Task: estimate the r2SCAN+U result for ScMn2O6 in P-31m, trigonal.
Answer: minimum Mn–O interatomic distance 1.88 Å and minimum Sc–O interatomic distance 2.12 Å

Q: What does r2SCAN+rVV10 give for TcAg3Cl8 in C222, orthorhombic?
A: The worst-axis ρ0λ is 947 ×10⁻¹⁶ Ω m² and the current spin polarization is 3 %.

Task: estimate the r2SCAN+SOC result for InZn3AgS5 in P1, triclinic.
Answer: SOC-induced valence-band spin splitting 0.00 meV and CB spin splitting 0.00 meV

Task: estimate the r²SCAN result for FeIr4Ga3 in P4/mmm.
Answer: plasma frequency ωp 3.86 eV, Fermi-surface rms average of vF 4.06 ×10⁵ m/s, ρ·λ 20.6 ×10⁻¹⁶ Ω m², minimum plasma frequency 3.62 eV, ωp,max 3.98 eV and resistivity × MFP along the best axis 19.4 ×10⁻¹⁶ Ω m²

Task: estimate the r²SCAN result for Na2PdS2 in Cmc21 (at 300 K).
Answer: v_median of heat carriers along the axis of largest κ 2.2 km/s and median τ of heat-carrying phonons along the κ_max direction 3.1 ps

Task: estimate the r2SCAN+rVV10 result for CeLiRbCl6 in P-31c, trigonal.
Answer: magnitude of the Cl quadrupole coupling constant 6.72 MHz and highest pure quadrupole resonance frequency of chlorine 3.55 MHz

Task: estimate the r²SCAN result for SnAlHf4N2 in P-6m2, hexagonal (remark: metallic, and in good metals electrons carry most of the heat).
Answer: Pugh's ratio B/G 1.59, longitudinal speed of sound 5.14 km/s, transverse sound velocity 3.01 km/s, Debye velocity 3.33 km/s, Debye characteristic temperature 393 K and glass limit of κ_lat 0.97 W/mK

Task: estimate the r2SCAN+rVV10 result for SbPS4 in P-1, triclinic.
Answer: magnetic moment per atom 0.0 μ_B/atom